{"compound": "rhombohedral GaY2ScN4", "space_group": "R-3m", "method": "GGA-PBEsol", "volume of the conventional unit cell (hexagonal axes) [Å³]": 294.3, "number of formula units Z": 3, "volume per atom [Å³]": 12.26}
{"compound": "baddeleyite-type HfO2", "method": "MACE-MPA-0 (machine-learned potential)", "conventional cell volume [Å³]": 141.0, "number of formula units Z": 4, "volume per atom [Å³]": 11.75}
{"compound": "rock-salt SnSe", "space_group": "Fm-3m", "method": "r²SCAN", "conventional cell volume (Z = 4) [Å³]": 217.7}
{"compound": "monoclinic AgCu2Gd3O6", "space_group": "C2/m", "method": "r²SCAN", "cell volume V [Å³]": 394.1, "number of atoms in the cell": 24}
{"compound": "SnPbSi", "space_group": "Cm", "method": "GGA-PBEsol", "unit cell volume [Å³]": 372.2, "number of formula units Z": 4}
{"compound": "orthorhombic Ba2PO3N", "space_group": "Pnma", "method": "r²SCAN", "unit-cell volume [Å³]": 449.1, "number of formula units Z": 4, "volume per atom [Å³]": 16.04}
{"compound": "monoclinic Ga5In3As7Sb", "space_group": "Pm", "method": "PET-OMat-S (machine-learned potential)", "conventional cell volume [Å³]": 428.6, "number of formula units Z": 1, "volume per atom [Å³]": 26.79}
{"compound": "MgHfRhGa", "space_group": "F-43m", "method": "SevenNet-l3i5 (machine-learned potential)", "cell volume [Å³]": 275.8, "number of formula units Z": 4}